| compound | symmetry | method | remark | direct absorption edge (α = 1 μm⁻¹) [eV] | calculated onset–gap separation (E_onset − E_gap) [eV] | direct absorption edge (α = 10 μm⁻¹) [eV] | direct-transition absorption coefficient α(589 nm) [per μm] | theoretical maximum power conversion efficiency of a 0.5 μm thick solar cell from direct absorption [%] |
|---|---|---|---|---|---|---|---|---|
| layered double perovskite Cs4Bi2CdCl12 | - | r2SCAN+rVV10 shifted to the HSE06 gap | - | 4.13 | 0.27 | 4.34 | 0.00 | 0.0 |
| C3H10NO5P | P2_1/c | r2SCAN+rVV10 shifted to the HSE06 gap | - | 6.82 | 0.09 | 8.02 | 0.00 | 0.0 |
| CsSb4O6I | P6/mmm | r2SCAN+rVV10 shifted to the HSE06 gap | - | 3.87 | 0.57 | 3.92 | 0.00 | 0.2 |
| C30H24Mo4N6Ni2O14 | P-1 | r2SCAN+rVV10 shifted to the HSE06 gap | - | 3.88 | 0.46 | 5.07 | 0.00 | 0.4 |
| Rb3ZnB5O10 | P21/c | r2SCAN shifted to the HSE06 gap | - | 6.35 | 0.31 | 7.86 | 0.00 | 0.0 |
| Sr2AcPaO6 | P2_1/c | r2SCAN shifted to the HSE06 gap | - | 6.10 | 0.76 | 6.35 | 0.00 | 0.0 |
| CsInSnBr6 | P312 | r2SCAN+rVV10 shifted to the HSE06 gap | - | 3.17 | 0.24 | 4.40 | 0.00 | 0.7 |
| Bi(TeO3)F | Pca2_1 | r2SCAN shifted to the HSE06 gap | - | 4.56 | 0.00 | 5.05 | 0.00 | 0.0 |
| K2ZrS4 | Pbca | r2SCAN+rVV10 shifted to the HSE06 gap | - | 2.84 | 0.02 | 2.90 | 0.00 | 6.6 |
| KNaGeF6 | Pnma | r2SCAN shifted to the HSE06 gap | - | 9.20 | 0.58 | 9.48 | 0.00 | 0.0 |
| AuGaI3Br | P1 | r2SCAN+rVV10 shifted to the HSE06 gap | - | 3.44 | 0.41 | 3.96 | 0.00 | 1.5 |
| PrICl2 | P2_1/m | r2SCAN+rVV10 shifted to the HSE06 gap | 4f levels left out | 4.20 | 0.27 | 4.67 | 0.00 | 0.0 |
| Ba2CrF6 | Cmce | r2SCAN+U shifted to the HSE06 gap | - | 4.18 | 0.08 | 4.24 | 0.00 | 0.0 |
| gamma-Zr(H2PO4)(PO4)·2H2O | - | r2SCAN+rVV10 shifted to the HSE06 gap | - | 6.65 | 0.12 | 6.78 | 0.00 | 0.0 |
| KBiCrCl6 | C2/c | r2SCAN+U+rVV10 shifted to the HSE06 gap | - | 3.19 | 0.05 | 4.28 | 0.00 | 0.9 |
| C10H12F8 | P2_1/c | r2SCAN+rVV10 shifted to the HSE06 gap | - | 9.11 | 0.30 | 10.47 | 0.00 | 0.0 |
| ScGa2Br5 | C2/c | r2SCAN+rVV10 shifted to the HSE06 gap | - | 3.00 | 0.09 | 3.39 | 0.00 | 4.4 |
| C4H6Mn2O6 | P2_1/c | r2SCAN+U+rVV10 shifted to the HSE06 gap | - | 4.79 | 0.16 | 5.20 | 0.00 | 0.0 |
| Ba4B11O20F | Cmc21 | r2SCAN shifted to the HSE06 gap | - | 7.07 | 0.38 | 7.81 | 0.00 | 0.0 |
| Sr2GaAlS5 | Cmc2_1 | r2SCAN shifted to the HSE06 gap | - | 3.44 | 0.34 | 4.35 | 0.00 | 1.6 |
| Cs2SbF8 | C2/m | r2SCAN shifted to the HSE06 gap | - | 4.50 | 0.12 | 5.07 | 0.00 | 0.0 |
| VOBr | Pmmn | r2SCAN+U+rVV10 shifted to the HSE06 gap | - | 3.15 | 0.34 | 3.32 | 0.00 | 2.9 |
| Zn3(AsO4)2 | P2_1/c | r2SCAN shifted to the HSE06 gap | - | 5.10 | 0.72 | 5.74 | 0.00 | 0.0 |
| RbTlAl2Br8 | R-3 | r2SCAN shifted to the HSE06 gap + spin-orbit coupling | - | 4.82 | 0.14 | 4.84 | 0.00 | 0.0 |